Mn2IrCoGe2 (P-6m2) was studied in GGA-PBEsol, where its volume of the unit cell equals 77.04 Å³ and its number of formula units Z equals 1.
ZnGeN2 (#14) was studied in PET-OMat-S (machine-learned potential), where its volume of the unit cell (Z = 4) equals 198.2 Å³.
IrVO5 (#15) was studied in r²SCAN, where its volume of the unit cell equals 366.5 Å³, its number of atoms in the cell equals 28 and its volume per atom equals 13.09 Å³.
Within r2SCAN+rVV10, InI2Br (#1) is found to have a volume of the unit cell (Z = 2) of 293.6 Å³ and a volume per atom of 36.70 Å³.
Within GGA-PBEsol, Cs3SbBr6 (#225) is found to have a volume of the unit cell (Z = 4) of 1800 Å³ and a volume per atom of 44.99 Å³.
Within PET-MAD-S 1.6 (machine-learned potential), PbGe2Te3 (#164) is found to have a volume of the unit cell of 176.4 Å³ and a number of atoms in the cell of 6.
Within SevenNet-0 (machine-learned potential), InSn3 (#122) is found to have a volume of the unit cell (16 atoms) of 460.7 Å³.
TiV2B4 (#71) was studied in r²SCAN, where its volume of the unit cell equals 122.8 Å³, its number of atoms in the cell equals 14 and its volume per atom equals 8.770 Å³.
ScPd6Ge2 (#189) was studied in PET-MAD-S 1.6 (machine-learned potential), where its volume of the unit cell equals 139.0 Å³, its number of formula units Z equals 1 and its volume per atom equals 15.45 Å³.
Within GGA-PBEsol, NiSn2 (#69) is found to have a volume of the unit cell (24 atoms) of 443.3 Å³.
NaBiO2 (#15) was studied in r2SCAN+rVV10, where its volume of the unit cell equals 241.9 Å³ and its number of atoms in the cell equals 16.
InTe (#160) was studied in PBE+D3(BJ), where its volume of the unit cell (hexagonal axes) equals 422.1 Å³ and its number of atoms in the cell equals 12.
Within SevenNet-l3i5+D3(BJ) (machine-learned potential), PtS2Cl2 (#12) (remark: doubtful: it relaxed to a cell whose proportions differ from the given one's by over 8%) is found to have a volume of the unit cell (Z = 2) of 208.3 Å³.
BaMnCuP2 (#119) was studied in r²SCAN, where its volume of the unit cell (10 atoms) equals 203.1 Å³.
V2S5 (#139) was studied in PET-OMat-S (machine-learned potential), where its volume of the unit cell (Z = 2) equals 414.9 Å³.
PdAg (#227) was studied in EAM (force field), where its volume of the unit cell (32 atoms) equals 502.0 Å³.
Within GGA-PBEsol, NaBiTi2O6 (#12) is found to have a volume of the unit cell (20 atoms) of 304.0 Å³ and a volume per atom of 15.20 Å³.
HfMoN2 (#156) was studied in GGA-PBEsol, where its volume of the unit cell (Z = 3) equals 128.4 Å³.
Ag2InBi2 (#11) was studied in PET-OMat-S (machine-learned potential), where its volume of the unit cell equals 266.9 Å³ and its number of formula units Z equals 2.
NbCrSi (#189) was studied in r²SCAN, where its volume of the unit cell equals 132.0 Å³ and its number of atoms in the cell equals 9.
Sr2PdLiAs2 (#187) was studied in GGA-PBEsol, where its volume of the unit cell (6 atoms) equals 137.8 Å³ and its volume per atom equals 22.96 Å³.
BaTl4 (#139) was studied in r²SCAN, where its volume of the unit cell (10 atoms) equals 336.9 Å³.
Pt6Ge2Si (#189) was studied in GGA-PBEsol, where its volume of the unit cell equals 134.1 Å³, its number of formula units Z equals 1 and its volume per atom equals 14.90 Å³.
LaSc3 (P-6m2) was studied in HSEsol, where its volume of the unit cell equals 108.5 Å³, its number of atoms in the cell equals 4 and its volume per atom equals 27.12 Å³.